First-principles data

We ran HSE06 with spin-orbit coupling where it matters, at 300 K on trigonal CdZn3O4 (space group P3m1) and found that its m*_DOS,e (HSE06) is 0.24 m0.